DFT results

rVV10 gives ZrGe2S2Se4 in C2 a cell volume V of 430.2 Å³, a number of atoms in the cell of 18 and a volume per atom of 23.90 Å³.
r2SCAN+D3(BJ) predicts that FrKCl2 in R-3m has a cell volume V (hexagonal axes) of 443.1 Å³ and a number of formula units Z of 3.
HSE06+D3 predicts that AuTeI in P21/c has a cell volume V (12 atoms) of 363.5 Å³.
LDA predicts that YAgZnAl2 in I4mm has a cell volume V (10 atoms) of 181.3 Å³ and a volume per atom of 18.13 Å³.
r2SCAN+U predicts that NbVO4 in I41/a has a cell volume V (24 atoms) of 242.6 Å³.
r2SCAN+rVV10 gives Mn2AlIn in P4/mmm a cell volume V of 63.69 Å³, a number of formula units Z of 1 and a volume per atom of 15.92 Å³.
r²SCAN gives Mg2BiPO6 in Cmcm a cell volume V of 489.6 Å³ and a number of atoms in the cell of 40.
r²SCAN predicts that inverse perovskite lithium barium fluoride has a cell volume V (Z = 1) of 63.15 Å³ and a volume per atom of 12.63 Å³.